First-principles data

| Formula | Space group | Functional | net magnetization [μB per atom] |
|---|---|---|---|
| MgPtSi | Pnma, No. 62 | r2SCAN | 0.0 |
| BaZnGe | P4/nmm | r2SCAN | 0.0 |
| HfZr2I2Br4 | Cm, No. 8 | rev-vdW-DF2 | 0.0 |
| Nb3RuOs2Ge3 | Ima2, No. 46 | r2SCAN | 0.0 |
| Ac3SnS3 | C2, No. 5 | r2SCAN+rVV10 | 0.0 |
| Hf2VTe2 | I4/mmm, No. 139 | r2SCAN+rVV10 | 0.0 |
| Ag11Sb | C2/m, No. 12 | r2SCAN | 0.0 |
| Ba3CaTi4O12 | P4mm | r2SCAN | 0.0 |
| copper(I) bromide | Fm-3m, No. 225 | r2SCAN+rVV10 | 0.0 |
| BePH | P4/nmm, No. 129 | r2SCAN | 0.0 |
| LiCoGaH5 | P4/nmm, No. 129 | PBE | 0.0 |
| Os2Ta8V2O7 | Cmmm, No. 65 | PBE | 0.0 |
| Li3Mn2O5 | P-1, No. 2 | r2SCAN+U | 0.0 |
| BiBeCl5 | P-1, No. 2 | r2SCAN+rVV10 | 0.0 |
| MgVO2 | R-3m | r2SCAN+rVV10 | 0.0 |
| Tl2SnAs2O6 | P-3m1, No. 164 | r2SCAN+rVV10 | 0.0 |